r²SCAN gives Ca$_{4}$TiN$_{4}$ [P$\bar{1}$] a mean on-site force constant Φ$_{ii}$ of Ca of 129 N/m, a mean on-site force constant Φ$_{ii}$ of Ti of 431 N/m and a mean on-site force constant Φ$_{ii}$ of N of 167 N/m. r²SCAN gives CrCoRu [P2$_{1}$/m] a shortest Co–Co distance of 2.52 Å and a d$_{NN}$(Cr–Ru) of 2.54 Å. DFT-LDA gives Al$_{6}$Se$_{5}$S [P3m1] an average electron effective mass of 0.50 m₀. r²SCAN gives MoCr$_{3}$N [Pm$\bar{3}$m] a d$_{NN}$(Cr–N) of 1.94 Å and a d$_{NN}$(Mo–Cr) of 2.74 Å. GGA-PBEsol predicts that the (100) facet of Mg$_{2}$MnSe$_{3}$ [Imm2] (thickness t = 8.4 Å) (remark: not the ground state) has a CBM depth below vacuum of 4.17 eV. HSE06+SOC predicts that SrZnPF [P4/nmm] has an intrinsic electrical conductivity divided by the relaxation time at 900 K of 0.00032 ×10¹⁸ per Ω m s. r²SCAN+rVV10 gives Ce$_{2}$SeBr$_{2}$ [R$\bar{3}$m] a J$_{s}$ of 0.18 T and an electron spin polarisation at ε$_{F}$ of 57 %. r²SCAN gives Sc$_{4}$PdGa$_{12}$ [Im$\bar{3}$m] a CIELAB lightness of 81, an a* of 2, a CIELAB b* of -1 and a CIELAB chroma C* of 2. r²SCAN gives CoRhIr$_{2}$ [Cm] a magnetization M of 0.00 μB/atom. r²SCAN gives Pd$_{2}$HfO$_{5}$ [Pm] a ΔE$_{f}$ of -1.68 eV/atom. r²SCAN predicts that NiPdZnGa [P4mm] has a V/N of 13.0 Å³/atom. r²SCAN+rVV10 gives Cmcm Hf3AlN(001) on P63mc ZnS(10-10) [4H polytype] a shortest interfacial contact distance of 2.12 Å and an interface dipole of -0.43 eV. r²SCAN predicts that Fr$_{2}$SrNb$_{2}$O$_{7}$ [C2/m] has an a-axis hole mass m$_{h}$,a of 2.1 m₀ and a m$_{h}$* along b of 2.1 m₀. DFT-LDA predicts that W$_{7}$Ge [Pm$\bar{3}$] (remark: doubtful: it includes the strain energy of another functional's geometry) has a ΔE$_{f}$ of 0.16 eV/atom. r²SCAN+rVV10 gives C$_{30}$H$_{12}$F$_{6}$N$_{2}$O$_{2}$S$_{4}$ [P$\bar{1}$] an electric field gradient V$_{zz}$ at O of -17.6 ×10²¹ V/m², an electric field gradient asymmetry η at the oxygen nucleus of 0.16, a magnitude of the O quadrupole coupling constant of 10.9 MHz, a highest zero-field quadrupole resonance frequency of the O nuclei of 3.26 MHz, an electric field gradient V$_{zz}$ at N of -8.60 ×10²¹ V/m² and an electric field gradient asymmetry η at the nitrogen nucleus of 0.11. r²SCAN predicts that amorphous Co-Fe-B (26 at.% Fe and 10 at.% B, balance Co) (remark: a learned potential made the glass) has a density ρ of 8.279 g cm⁻³, a mean coordination number of 12.41, an average bond length of 2.480 Å and a formation energy per atom of 0.048 eV/atom. r²SCAN+rVV10 with HSE06 band edges gives the cubic KCl(110)/rhombohedral CsICl$_{2}$(01$\bar{1}$2) interface, coincidence cell 2 a ΔE$_{v}$ (film relative to the substrate) of -1.08 eV and a ΔE$_{c}$ (film relative to the substrate) of 2.30 eV. r²SCAN gives Y$_{3}$AsS$_{2}$ [Immm] an unscreened intraband plasma energy of 5.58 eV, a minimum principal-axis bare plasma energy ħω_p,min of 5.42 eV, a lowest plasmon energy ħω_pl of 2.10 eV, a width of the transparency window above the plasmon of 0.12 eV, a Q$_{LSP}$ (−ε′/ε″) at 633 nm of 1.3 and an α$_{s}$ (opaque sample) of 40 %. r²SCAN+rVV10 predicts that K$_{2}$MgI$_{4}$ [P2$_{1}$/m] has an electric field gradient V$_{zz}$ at Mg of 0.37 ×10²¹ V/m², an electric field gradient asymmetry η at the magnesium nucleus of 0.12, a magnitude of the Mg quadrupole coupling constant of 1.77 MHz and a highest zero-field quadrupole resonance frequency of the Mg nuclei of 0.529 MHz. r²SCAN predicts that DyNiSn [P$\bar{6}$2m] has a single-crystal elastic constant C11 of 181 GPa, a single-crystal elastic constant C12 of 57.3 GPa, a single-crystal elastic constant C13 of 77.5 GPa, a single-crystal elastic constant C33 of 149 GPa and a single-crystal elastic constant C44 of 71.6 GPa. r²SCAN+SOC gives CrCoRuSi [F$\bar{4}$3m] a m$_{orb}$(Cr) for M ∥ a of -0.010 μB, a m$_{orb}$(Co) for M ∥ a of 0.026 μB and a m$_{orb}$(Ru) for M ∥ a of 0.019 μB. r²SCAN+U+rVV10 gives RbFeRuCl$_{6}$ [C2] a local magnetic moment on Fe of 3.62 μB and a local magnetic moment on Ru of 0.72 μB. r²SCAN+rVV10 with HSE06 band edges gives the tetragonal LaCuOS(101)/rhombohedral Al$_{2}$O$_{3}$(0001) interface a ΔE$_{v}$ (film relative to the substrate) of 3.60 eV and a ΔE$_{c}$ (film relative to the substrate) of -1.74 eV. r²SCAN+U gives Li$_{4}$CoMn$_{3}$O$_{8}$ [C2/m] a N$_{v}$ at 300 K of 3.7e+19 cm^-3, a separation of the two highest valence bands in the VBM spin channel of 0.07 eV and an energy spacing ΔE between the α- and β-spin valence-band tops of 0.68 eV.